Simulation summary

OSr₂Te (No. 129), P = 8 GPa / MS2 / median optical excitation energy: 6.196 eV